DFT results

formula, space group, theory, result
yttrium magnesium iridium germanide (Y2MgIr4Ge3), No. 115, DFT (r2SCAN), states at the Fermi level per eV per atom of its element (Y 4d) 0.64; states at the Fermi level per eV per atom of its element (Ir 5d) 0.43; states at the Fermi level per eV per atom of its element (Ge 4s) 0.047; states at the Fermi level per eV per atom of its element (Ge 4p) 0.39
La2YRh9 intermetallic, No. 166, DFT (r2SCAN), states at the Fermi level per eV per atom of its element (La 5d) 0.28; states at the Fermi level per eV per atom of its element (La 4f) 0.049; states at the Fermi level per eV per atom of its element (Y 4d) 0.42; states at the Fermi level per eV per atom of its element (Rh 4d) 1.08
Ca2Pt3Ga5 intermetallic, No. 72, DFT (r2SCAN), states at the Fermi level per eV per atom of its element (Ca 3d) 0.28; states at the Fermi level per eV per atom of its element (Pt 5d) 0.19; states at the Fermi level per eV per atom of its element (Ga 4s) 0.046; states at the Fermi level per eV per atom of its element (Ga 4p) 0.30
Fe6NiPt12, R-3, DFT (r2SCAN), states at the Fermi level per eV per atom of its element (Fe 3d) 0.99; states at the Fermi level per eV per atom of its element (Ni 3d) 1.62; states at the Fermi level per eV per atom of its element (Pt 5d) 0.43